Computed values

| formula | symmetry | method | remark | result |
|---|---|---|---|---|
| tetragonal WPtCu | I4mm, No. 107 | DFT (PBEsol) | - | unit-cell volume (6 atoms) 84.07 Å³ |
| monoclinic Y₂CoIr₂Au | C2/m, No. 12 | MACE-MPA-0 (machine-learned potential) | - | unit-cell volume 217.6 Å³; number of formula units Z 2 |
| hexagonal TaWN₂ | P6̄, No. 174 | SevenNet-0 (machine-learned potential) | - | unit-cell volume 132.5 Å³; number of atoms in the cell 12 |
| tetragonal CsRbLi₂Te₂ | P4mm, No. 99 | AM05 | - | unit-cell volume (6 atoms) 204.0 Å³ |
| GaCl3 | R-3c | DFT (r2SCAN) | - | unit-cell volume (hexagonal axes) 510.2 Å³; number of atoms in the cell 24; volume per atom 21.26 Å³ |
| zinc blende gallium(III) antimonide | - | vdW-DF2 | - | unit-cell volume 264.1 Å³; number of atoms in the cell 8 |
| Hf3GeO8 | I-42m | DFT (r2SCAN) | - | unit-cell volume (Z = 2) 259.4 Å³; volume per atom 10.81 Å³ |
| trigonal SrRhO₆Br | P312, No. 149 | DFT (r2SCAN) | - | unit-cell volume (Z = 1) 121.1 Å³; volume per atom 13.45 Å³ |
| Heusler Co₂MnTi | - | DFT (r2SCAN) | doubtful | unit-cell volume (Z = 4) 200.1 Å³; volume per atom 12.51 Å³ |
| monoclinic Ac₃Cu₂Ge₄ | C2/m, No. 12 | DFT (r2SCAN) | - | unit-cell volume (Z = 2) 439.4 Å³; volume per atom 24.41 Å³ |
| cubic CoTa | Pm3̄m, No. 221 | DFT (r2SCAN) | not the ground state | unit-cell volume (Z = 1) 29.00 Å³; volume per atom 14.50 Å³ |
| Sc6Ga2C | Fm-3m | DFT (PBEsol) | - | unit-cell volume 677.7 Å³; number of atoms in the cell 36; volume per atom 18.82 Å³ |
| orthorhombic Sr₂CoIrIn₄ | Amm2, No. 38 | PET-OMat-S (machine-learned potential) | - | unit-cell volume (16 atoms) 391.1 Å³ |
| monoclinic Sc₂Ag | C2/m, No. 12 | DFT (PBEsol) | - | unit-cell volume (Z = 2) 126.5 Å³ |
| monoclinic Ag₂Al₂Se₃S | C2, No. 5 | PET-OMAD-S (machine-learned potential) | - | unit-cell volume 369.4 Å³; number of formula units Z 2; volume per atom 23.09 Å³ |
| Zr2MoIr | Fm-3m | DFT (r2SCAN) | - | unit-cell volume (16 atoms) 286.4 Å³ |
| tetragonal Ba₅MgIn₂ | I4/mcm, No. 140 | DFT (r2SCAN) | - | unit-cell volume (32 atoms) 1535 Å³ |
| trigonal La₆AgIn₃Se₁₄ | P3, No. 143 | DFT (r2SCAN) | - | unit-cell volume 656.6 Å³; number of atoms in the cell 24; volume per atom 27.36 Å³ |
| TaRhZn | P4/mmm | DFT (r2SCAN) | - | unit-cell volume (Z = 4) 181.6 Å³ |
| La2In2O2Se3S | Pmc21 | hybrid DFT (HSE06) | - | unit-cell volume (20 atoms) 427.6 Å³ |
| cubic VCl₂ (vanadous chloride) | Fm3̄m, No. 225 | DFT (PBE) | - | unit-cell volume 242.3 Å³; number of atoms in the cell 12; volume per atom 20.19 Å³ |
| CrNi7 | P4/mmm | MEAM (force field) | - | unit-cell volume 88.16 Å³; number of formula units Z 1 |
| Ti2V2N3 | C2/m | DFT (r2SCAN) | - | unit-cell volume 142.0 Å³; number of formula units Z 2 |
| fluorite-type tin(IV) oxide | Fm3̄m, No. 225 | MACE-MPA-0 (machine-learned potential) | - | unit-cell volume 132.4 Å³; number of formula units Z 4 |